Calculated properties

Compound; Symmetry; Functional; Result
KGeH2F8; P-1; r²SCAN; "cell volume 160.0 Å³; number of formula units Z 1"
Ca4Sb3; I-43d; r²SCAN+rVV10; "unit cell volume 837.5 Å³; number of atoms in the cell 28"
Rb2SbF5 (rubidium pentafluoroantimonate(III)); Cmcm; GGA-PBEsol; "unit-cell volume 604.3 Å³; number of formula units Z 4; volume per atom 18.89 Å³"
Ti2MoC2Si; P-6m2; r²SCAN; "unit cell volume 143.0 Å³; number of formula units Z 2"